r2SCAN meta-GGA gives VK₃O₃S (space group P2₁/m) a valence-band separation Ev1 − Ev2 of 0.00 eV.

r2SCAN+rVV10 predicts that K2NaPaBr8 (space group P2/m) has a valence-band separation Ev1 − Ev2 of 0.15 eV.

r2SCAN+rVV10 gives ScCuBaTe₂S (space group Cmcm) a valence-band separation Ev1 − Ev2 of 0.10 eV.

r2SCAN+rVV10 gives CsScP2Se2S5 (space group C2) a valence-band separation Ev1 − Ev2 of 0.10 eV.